Calculated properties

Formula	Symmetry	System	Theory	Calculated band gap [eV]
rhombohedral KO3Br	R3m	+1.2% biaxial strain in the (0001) plane	r2SCAN+D4	4.1